Calculated properties

Compound; Space group; System; Theory; Remark; Result; measured
β-AlGaO₃/β-(Al₀.₁₂₅Ga₀.₈₇₅)₂O₃ interface, (010) orientation, at the in-plane lattice constant of β-Ga₂O₃; -; -; a dielectric-dependent hybrid + SOC; -; "conduction band offset ΔE_c (positive if lower in the first layer) -0.825 eV; calculated band gap of the first layer 6.12 eV; calculated band gap of the second layer 5.24 eV"; -
PaAgRbTe₃; No. 11; -; r2SCAN+rVV10; -; net magnetic moment μ 0.00 μB per atom; -
Ga₈Cu₂Sr(105) surface; No. 139; -; r2SCAN meta-GGA; -; E_vac − E_F 4.12 eV; -
FeTi₅Sb₂(101) surface; No. 140; terminated by Ti over Sb; r2SCAN meta-GGA; -; E_vac − E_F 3.69 eV; -
Al₃BC₃; No. 185; Co-on-Al substitution, Wyckoff position 6c at (0.35, 0, 0.89), growth conditions giving the defect its lowest formation energy; r2SCAN with HSE06 band edges; -; "charge-state +2 formation energy (E_F at the VB maximum) 3.06 eV; charge-state +1 formation energy (E_F at the VB maximum) 3.05 eV; charge-state 0 formation energy (E_F at the VB maximum) 3.48 eV; charge-state -1 formation energy (E_F at the VB maximum) 4.33 eV; charge-state -2 formation energy (E_F at the VB maximum) 6.45 eV; charge-state -3 formation energy (E_F at the VB maximum) 9.31 eV"; -
Sn₄IrRhCa₂; No. 38; recoil-free γ-ray resonance absorption by iridium-193; r2SCAN meta-GGA; -; chemical isomer shift of Ir relative to iridium metal -0.22 mm/s; -
ReNiSr₂O₆(001) surface; No. 87; terminated by half a plane of Sr₂O₂ over NiReO₄; r2SCAN meta-GGA; -; isotropic surface stress f (tensile positive) 0.2 N/m; -
potassium aluminate; No. 227; -; r2SCAN shifted to the HSE06 gap; -; "static refractive index n(0) 1.56; electronic part of the relative permittivity (ε_el) 2.44; real part of the complex refractive index at 589 nm 1.58; Abbe number 51; threshold energy for direct absorption of 1 per micrometer 5.93 eV; calculated energy difference ΔE (absorption onset minus band gap) 1.37 eV"; refractive index 1.603 (cubic, single crystal, at 589 nm)
Mo₃K₆RbO₁₃; No. 2; -; r2SCAN+U; the magnetic order is undecided; net magnetic moment μ 0.04 μB per atom; -
RuNiHf₂Sb₂; No. 122; -; GW (G0W0@r2SCAN); -; "quasiparticle residue at the top of the valence band 0.77; quasiparticle weight at the conduction band minimum 0.74"; -
Sc2Cr4Si5; Ibam; -; r2SCAN meta-GGA; -; "relative change in magnetic moment per unit volumetric strain, (dM/M)/(dV/V) 5.52; bulk modulus −V(∂P/∂V) 106 GPa"; -
NiYC₂; No. 38; -; r2SCAN meta-GGA; -; calculated bandgap energy 0.00 eV; -
Ti₂Hg₃Cs₂S₈; No. 2; -; DFT (PBEsol); -; "lowest optical phonon frequency at Γ (imaginary shown as negative) 23.87 1/cm; average high-frequency dielectric constant 5.911; directionally averaged long-wavelength refractive index 2.431"; -
Mg₂NH; No. 141; -; r2SCAN meta-GGA; -; "conduction-band effective mass parallel to the ab plane 0.37 mₑ; effective electron mass in the c direction 0.32 mₑ"; -
CuBa₂Si₂O₇; No. 113; -; r2SCAN meta-GGA; -; net magnetic moment μ 0.08 μB per atom; -
magnesium boron nitride; No. 123; -; HSE06 hybrid DFT; -; energy cost of the most favourable interchange of two atoms of different species 2.54 eV; -
P63/mmc Cr2AlC(0001) on C2/m NbTe2(20-1); -; -; r2SCAN+rVV10; -; "work per unit area to separate the interface into two free surfaces 2.14 J m⁻²; closest atomic contact across the interface 2.53 Å; Φ(film) − Φ(substrate) -0.276 eV"; -
pyrochlore-type scandium disilicate; -; antisite Sc on the Si sublattice, under the most favorable growth conditions for the defect; r2SCAN with HSE06 band edges; further charges may be stable; "charge-state 0 formation energy (E_F at the VB maximum) 3.49 eV; charge-state -1 formation energy (E_F at the VB maximum) 4.70 eV"; -
Sr2ZrSnO6; P21/c; at 600 K; r2SCAN meta-GGA; -; "median mean free path Λ of thermal energy carriers 14 nm; v_median of heat-carrying phonons 3.2 km s⁻¹; thermal-conductivity-weighted median phonon lifetime 4.1 ps"; -
Sr3Ti2SnO9; P-3m1; -3.6% uniaxial strain along [11-20], other dimensions held; r2SCAN meta-GGA; -; "nearest-neighbor distance averaged over all atoms 2.083 Å; shortest O nearest-neighbour distance 1.906 Å; maximum distance from O to its first-shell neighbors 2.026 Å"; -
Pt₂Hf(110) surface; No. 139; 12.1 Å thick; DFT (PBEsol); -; E_vac − E_F 4.52 eV; -
Sn₃GeSe₄; No. 6; -1.5% strain applied along the [010] axis; rVV10; without LO-TO splitting; highest-frequency Γ mode without LO–TO splitting 192 1/cm; -
interfacial aluminum impurity on silicon lattice sites, TiSi(001) on Si(111); -; sheet concentration of 0.49×10¹⁴ atoms/cm²; r2SCAN meta-GGA; "a nearly equal site gives another shift; the contact is strongly strained; an idealized interface; this method failed its lab check"; "impurity energy at the interface relative to the Si interior -0.86 eV; energy of segregation to the interface from within TiSi -0.63 eV"; -
carbon disulfide; No. 136; under an applied pressure of 1.5 GPa; HSE06+D3; -; cell volume per atom 24.4 Å³ per atom; -